With r2SCAN, we obtain for wurtzite-derived cadmium germanium nitride a c-axis hole effective mass of 0.82 mₑ, a hole effective mass along the a axis of 1.9 mₑ and a b-axis hole effective mass of 3.8 mₑ.

Calculations on AgCo(SeO3)2 (Pna21) with r2SCAN+U yield a c-axis hole effective mass of 2.5 mₑ, a hole effective mass along the a axis of 4.3 mₑ and a b-axis hole effective mass of 7.5 mₑ.

Calculations on Li2BaGeTe4 (I-42m) with r2SCAN+rVV10 yield an in-plane (ab) hole effective mass of 0.46 mₑ and a c-axis hole effective mass of 1.0 mₑ.